intermetallic NiAgZn₂ [No. 166] by r²SCAN → DOS(E_F) 0.41 per eV per atom
BaY2ZnO5 [Pnma] by r²SCAN → ΔH_f -3.16 eV/atom
CaVF₄ (calcium vanadium fluoride) [No. 15] by r2SCAN+U → energy above the convex hull 70 meV/atom, mass density 3.63 g/cm3
TaRu3 [P63/mmc] by r²SCAN → average QTAIM atomic volume of Ta 12.3 Å^3, average QTAIM atomic volume of Ru 15.3 Å^3
YRuGe₂ (yttrium ruthenium germanide) [No. 71], 99Ru Mössbauer spectrum by r²SCAN → δ_IS (Ru, rel. to Ru metal) -0.29 mm/s, quadrupolar coupling constant at the Ru nucleus -0.65 mm/s, ruthenium electric field gradient (V_zz) -8.33 ×10²¹ V/m², asymmetry parameter η of the Ru EFG tensor 0.10
BaIrSb2 [Cmcm] by r2SCAN+rVV10 → unscreened free-carrier plasma energy ħω_p 3.53 eV, smallest eigenvalue of the unscreened plasma frequency tensor 2.72 eV, lowest volume plasmon energy E_p 12.42 eV, solar absorptance of an opaque sample 49 %, visible transmittance T_vis at a film thickness of 10 nm 33 %, spectral width of the indefinite-permittivity range 0.00 eV
NiCo₃Te₈ (nickel cobalt telluride) [No. 166] by r2SCAN+rVV10 → average QTAIM atomic volume of Ni 12.3 Å^3, average QTAIM atomic volume of Co 11.9 Å^3, average QTAIM atomic volume of Te 29.4 Å^3
RbLuBeF₆ (rubidium lutetium beryllium fluoride) [No. 11] by r²SCAN → specific heat c_v at 298 K 0.474 kJ/(kg K)
HgZn4SeTe4 [Cm], at 1.5 GPa by HSE06 → longest center-to-vertex distance in the Se coordination polyhedron 2.523 Å, relative volume change -2.851 %
Sc2Zn16Ga [R3m] by r²SCAN → modulus of elasticity in shear 60.1 GPa, tensile modulus 149 GPa, transverse contraction ratio 0.24, mass density 7.03 g/cm3, bulk modulus 97.0 GPa, universal anisotropic index 0.03
Rh(111) with a TaB₂(0001) overlayer by r2SCAN+rVV10 → work of separation 6.28 J/m2, shortest nearest-neighbor distance across the interface 2.44 Å, work function of TaB₂ minus that of Rh -0.318 eV
SrBe₂N₂ (strontium beryllium nitride) [No. 140], native Be interstitial by r2SCAN with HSE06 band edges (remark: further charges may be stable) → number of singly occupied orbitals in the +2 charge state 0.00, number of singly occupied orbitals in the +1 charge state 1
NaUBr₄ (sodium uranium bromide) [No. 12] by r2SCAN+rVV10 → magnetization M 0.50 μB/atom
Ga2SbAs [I-42d], holes by HSE06 + SOC → Seebeck coefficient at room temperature and a carrier concentration of 1e+18 cm⁻³ 402 uV/K, Seebeck coefficient at room temperature and a carrier concentration of 1e+19 cm⁻³ 218 uV/K, Seebeck coefficient at room temperature and a carrier concentration of 1e+20 cm⁻³ 81 uV/K, Seebeck coefficient at room temperature and a carrier concentration of 1e+21 cm⁻³ 30 uV/K
Si₂Se [No. 63] by HSE06 → calculated electronic band gap 0.57 eV
Sr₂CaIn₂As₄ (strontium calcium indium arsenide) [No. 12], hole-type charge carriers by r2SCAN + SOC (remark: The undoped crystal's own electrons and holes change the coefficient by 10 μV/K or more up to 10¹⁸ per cm³ at 600 K and up to 10¹⁹ at 900 K, and the second set's often at heavier doping and lower temperature too. Those values, of which some even have their sign reversed, hang on the gap, and on giving electrons and holes the same relaxation time. r2SCAN usually makes a gap too narrow. HSE06 gives these bands a gap of 0.73 eV) → Seebeck coefficient at 600 K and a carrier concentration of 1e+18 cm⁻³ 248 uV/K, Seebeck coefficient at 600 K and a carrier concentration of 1e+19 cm⁻³ 381 uV/K, Seebeck coefficient at 600 K and a carrier concentration of 1e+20 cm⁻³ 199 uV/K, Seebeck coefficient at 600 K and a carrier concentration of 1e+21 cm⁻³ 73 uV/K